Computed values

crystal  space group  system  theory  frequency below which phonons contribute 50% of κ_L in 100 nm grains [1/cm]  frequency below which phonons contribute 90% of κ_L in 100 nm grains [1/cm]
indium monotelluride  R3m, rhombohedral  at 600 K  r2SCAN+rVV10  35  62
CuIn5Se8  P-42m  at 300 K  r2SCAN+rVV10  37  68
Ti5Ge4  Pnma, orthorhombic  at 600 K  DFT (r2SCAN)  78  171
RbNa2AuO2  Pnnm, orthorhombic  at 300 K  DFT (r2SCAN)  49  205
BaWTeO5F2  P2_1/c, monoclinic  at 300 K  DFT (r2SCAN)  43  390
Ca2MgBiN  P4/mmm, tetragonal  at 300 K  DFT (r2SCAN)  116  291
Ca2HfO4  Pbca  at 600 K  DFT (r2SCAN)  72  287
Ca3Ga2Sn2SiO12  I4_1/acd, tetragonal  at 600 K  DFT (r2SCAN)  71  233